| Compound | Symmetry | Method | Minimum copper–aluminum bond distance d_min [angstrom] | Minimum iridium–aluminum bond distance d_min [angstrom] |
|---|---|---|---|---|
| Al6Cu5Ir | Immm, no. 71 | r2SCAN meta-GGA | 2.54 | 2.58 |